Calculated properties

YCl (#166); r²SCAN+D4 (remark: the magnetic order is undecided); largest atomic moment: 0.27 μB; magnetisation: 0.18 T; size of the spin polarisation at Fermi level: 80 %; lead of parallel spins over the best other order: 1 meV per magnetic atom
UAl3 (I4/mmm); r2SCAN; largest atomic moment: 2.42 μB; magnetisation: 0.00 T; size of the spin polarisation at Fermi level: 0.00 %; lead of parallel spins over the best other order: -129 meV per magnetic atom
TlFe2Te2 (#65); r2SCAN; largest atomic moment: 3.04 μB; magnetisation: 0.00 T; lead of parallel spins over the best other order: -92 meV per magnetic atom
Ag8Al6RhHfF32 (#2); r2SCAN (remark: the magnetic order is undecided); largest atomic moment: 0.72 μB; magnetisation: 0.02 T; lead of parallel spins over the best other order: 0.0 meV per magnetic atom